Simulation summary

When Sc2GeSb2Te7 (P-3m1) is calculated with r²SCAN+rVV10, the unit cell volume is 369.5 Å³ and the number of atoms in the cell is 12.
When ScKHBP2O9 (P-1) is calculated with r2SCAN, the volume of the conventional unit cell (Z = 2) is 359.7 Å³.
When SnBeCdMgS4 (I-4) is calculated with HSE06, the cell volume V is 364.0 Å³, the number of atoms in the cell is 16 and the volume per atom is 22.75 Å³.
When LiSrTeF (P4/nmm) is calculated with PET-MAD-S 1.6+D3(BJ) (machine-learned potential), the cell volume (Z = 2) is 172.7 Å³.